Pd6Cu (space group R-3) by vdW-DF3-opt1 -> volume of the conventional unit cell (hexagonal axes) 302.0 Å³, number of atoms in the cell 21, volume per atom 14.38 Å³
BaYRu₄As₄ (barium yttrium ruthenium arsenide) (space group P4/mmm, tetragonal) by DFT-r2SCAN -> conventional cell volume (10 atoms) 195.4 Å³
Fr₂Na₃Cl₅ (francium sodium chloride) (space group C2/m, monoclinic) by DFT-PBEsol -> unit cell volume 606.6 Å³, number of atoms in the cell 20
Ru₉Co intermetallic (space group P6̄m2, hexagonal) by DFT-PBEsol -> unit cell volume 130.6 Å³, number of atoms in the cell 10
CsPaO₃ (cesium protactinium oxide) (space group Pm3̄m, cubic) by r²SCAN+rVV10 -> conventional cell volume 86.10 Å³, number of atoms in the cell 5
KIn5S8 (space group C2/m) by r²SCAN+rVV10 -> unit cell volume (28 atoms) 657.2 Å³
HgSnS (space group P3m1) by DFT-r2SCAN -> unit cell volume (3 atoms) 82.67 Å³
LuAgSe₂ (lutetium silver selenide) (space group P2₁2₁2₁, orthorhombic) by r²SCAN+D4 -> volume of the conventional unit cell 377.9 Å³, number of atoms in the cell 16